crystal & symmetry & case & method & remark & result \\
\hline
orthorhombic silicon diphosphide & #55 & substitutional N impurity at the P site, site 4h at 0.04 0.88 0.5, in the growth that favours it most & r2SCAN+rVV10 with HSE06 band edges & - & defect formation energy at the valence band maximum (q = 0) 1.14 eV \\
tetragonal NbW$_{5}$V$_{2}$ & #139 & - & PET-OMAD-S (machine-learned potential) & - & heat of formation -0.04 eV atom⁻¹ \\
orthorhombic BaAgP$_{3}$O$_{9}$ & #19 & - & r2SCAN + spin-orbit coupling & - & spin splitting of the valence band 4 meV; conduction-band spin splitting Δ$_{c}$ 0.00 meV \\
CoFeY$_2$Ge$_2$C & Cm, No. 8 & (100) surface plane, terminated by a half-occupied layer of Y, with C, Y, Ge and Fe beneath & r²SCAN & - & WF 3.00 eV \\
AuPb$_{2}$–β-Ga$_{2}$O$_{3}$(100) interface & - & - & r2SCAN with HSE06 band edges & this method failed its lab check & hole Schottky barrier 3.94 eV \\
ferroelectric orthorhombic zirconium oxide & - & substitutional Cu impurity at the Zr site & r2SCAN with HSE06 band edges & further charges may be stable & ZPL of the conduction-band-to-defect transition (initial charge state -1) 3.58 eV; relaxation energy for electron capture in charge state -1 0.74 eV; avg. phonon energy (e⁻ capture at q = -1) 61 meV; PL peak position for radiative electron capture by the -1 charge state 2.84 eV \\
tetragonal FePt$_{8}$ & #139 & - & r²SCAN & - & heat of formation -0.17 eV atom⁻¹ \\
tetragonal Co$_{2}$MnGe & #123 & - & r²SCAN & - & distance between the nearest cobalt and germanium atoms 2.47 Å; distance between the nearest cobalt and manganese atoms 2.47 Å \\
monoclinic Li$_{2}$In$_{3}$AlGe$_{2}$Sb$_{2}$ & #5 & - & r2SCAN with the gap of HSE06, with independent particles & - & imaginary part of the film's refractive index at 365 nm 2.83; real part of the film's complex refractive index at 365 nm 4.21 \\
SnTe & Pm-3m & at 2 GPa & HSE & - & DOS within ~0.2 eV of E$_{F}$ 0.580 states/eV per atom; mean Fermi speed 9.160 10⁵ m/s \\
trigonal NaTlNiF$_{6}$ & #163 & - & r2SCAN+U & - & vibrational free energy at 50 K 45 meV atom⁻¹; vibrational free energy at 100 K 42 meV atom⁻¹; vibrational free energy at 200 K 28 meV atom⁻¹; vibrational free energy at 298 K 5 meV atom⁻¹; vibrational free energy at 600 K -108 meV atom⁻¹; vibrational free energy at 1000 K -314 meV atom⁻¹ \\
tetragonal Cu$_{2}$MoSe$_{4}$ & #121 & p-type transport & HSE06 + spin-orbit coupling & - & thermoelectric power at 900 K and a carrier density of 1e+18 cm⁻³ 713 uV/K; thermoelectric power at 900 K and a carrier density of 1e+19 cm⁻³ 516 uV/K; thermoelectric power at 900 K and a carrier density of 1e+20 cm⁻³ 323 uV/K; thermoelectric power at 900 K and a carrier density of 1e+21 cm⁻³ 155 uV/K \\